Calculated properties

With DFT (r2SCAN), we obtain for GdAl2 in Fd-3m a C$_{abs}$/V of a small sphere in water (400–700 nm) of 13 μm²/μm³ and a C$_{abs}$/V of a small sphere in water (700–1350 nm) of 4.3 μm²/μm³.
Calculations on Ge1 La4 Pd1 in Pmmn, #59 with DFT (r2SCAN) yield a C$_{abs}$/V of a small sphere in water (400–700 nm) of 17 μm²/μm³ and a C$_{abs}$/V of a small sphere in water (700–1350 nm) of 5.0 μm²/μm³.
With DFT (r2SCAN), we obtain for Cu4 Pd7 Ti1 in P$\bar{3}$m1, #164 a C$_{abs}$/V of a small sphere in water (400–700 nm) of 15 μm²/μm³ and a C$_{abs}$/V of a small sphere in water (700–1350 nm) of 3.7 μm²/μm³.
With DFT (r2SCAN), we obtain for La2 Mg1 P4 Pd3 in P$\bar{4}$m2, #115 a C$_{abs}$/V of a small sphere in water (400–700 nm) of 14 μm²/μm³ and a C$_{abs}$/V of a small sphere in water (700–1350 nm) of 7.9 μm²/μm³.
Calculations on kappa-Zr$_{9}$Mo$_{4}$B with DFT (r2SCAN) yield a C$_{abs}$/V of a small sphere in water (400–700 nm) of 11 μm²/μm³ and a C$_{abs}$/V of a small sphere in water (700–1350 nm) of 3.8 μm²/μm³.
With DFT (r2SCAN), we obtain for Zr2NbAl in Cmcm a C$_{abs}$/V of a small sphere in water (400–700 nm) of 12 μm²/μm³ and a C$_{abs}$/V of a small sphere in water (700–1350 nm) of 5.4 μm²/μm³.
Calculations on EuPtGe3 in I4mm with DFT (r2SCAN) yield a C$_{abs}$/V of a small sphere in water (400–700 nm) of 13 μm²/μm³ and a C$_{abs}$/V of a small sphere in water (700–1350 nm) of 5.5 μm²/μm³.
With DFT (r2SCAN), we obtain for BaMg3 in Fm-3m a C$_{abs}$/V of a small sphere in water (400–700 nm) of 18 μm²/μm³ and a C$_{abs}$/V of a small sphere in water (700–1350 nm) of 5.7 μm²/μm³.
With DFT (r2SCAN), we obtain for Ir1 Nb3 Rh2 in P4/mmm, #123 a C$_{abs}$/V of a small sphere in water (400–700 nm) of 9.1 μm²/μm³ and a C$_{abs}$/V of a small sphere in water (700–1350 nm) of 5.3 μm²/μm³.
With DFT (r2SCAN), we obtain for Au1 C3 V4 in P6$_{3}$/mmc, #194 a C$_{abs}$/V of a small sphere in water (400–700 nm) of 15 μm²/μm³ and a C$_{abs}$/V of a small sphere in water (700–1350 nm) of 2.7 μm²/μm³.
With DFT (r2SCAN), we obtain for Al5 Hf1 Sc4 in P4/mmm, #123 a C$_{abs}$/V of a small sphere in water (400–700 nm) of 17 μm²/μm³ and a C$_{abs}$/V of a small sphere in water (700–1350 nm) of 6.3 μm²/μm³.
With DFT (r2SCAN), we obtain for Ir3 Mg2 Ni1 Sn4 in P$\bar{4}$m2, #115 a C$_{abs}$/V of a small sphere in water (400–700 nm) of 20 μm²/μm³ and a C$_{abs}$/V of a small sphere in water (700–1350 nm) of 5.2 μm²/μm³.
Calculations on SrAu3Zn2 in P6/mmm with DFT (r2SCAN) yield a C$_{abs}$/V of a small sphere in water (400–700 nm) of 35 μm²/μm³ and a C$_{abs}$/V of a small sphere in water (700–1350 nm) of 2.0 μm²/μm³.
With DFT (r2SCAN), we obtain for Zr3Ti2TaN6 in C2/m a C$_{abs}$/V of a small sphere in water (400–700 nm) of 54 μm²/μm³ and a C$_{abs}$/V of a small sphere in water (700–1350 nm) of 1.2 μm²/μm³.
With DFT (r2SCAN), we obtain for Au7 Rb4 Sn2 in R$\bar{3}$m, #166 a C$_{abs}$/V of a small sphere in water (400–700 nm) of 19 μm²/μm³ and a C$_{abs}$/V of a small sphere in water (700–1350 nm) of 7.0 μm²/μm³.
With DFT (r2SCAN), we obtain for In5 Zr1 in P4/mmm, #123 a C$_{abs}$/V of a small sphere in water (400–700 nm) of 6.6 μm²/μm³ and a C$_{abs}$/V of a small sphere in water (700–1350 nm) of 2.3 μm²/μm³.